PtCu$_{2}$Si$_{3}$ (P6$_{3}$/mmc, hexagonal) | DFT-r2SCAN | magnetic moment 0.00 μB per formula unit
CsRbFeH$_{4}$ (I-4m2, tetragonal) | DFT (LDA) (remark: another spin order may be lower) | magnetic moment per formula unit 2.00 μB
Ni$_{7}$Au$_{2}$ (P-31m, trigonal) | PBEsol+SOC | total magnetic moment 3.84 μB per formula unit
Co$_{2}$Ni$_{2}$Cu (P-3m1, trigonal) | DFT-r2SCAN (remark: the magnetic order is undecided) | net moment per formula unit 0.00 μB